First-principles data

According to DFT (LDA), L10 AuCu in P4/mmm has a theoretical band gap of 0.00 eV.
At the PBE+D3(BJ) level, a sheet of SnSSe in Cm (1 layer) shows a cleavage energy E_cl of 0.34 J/m^2.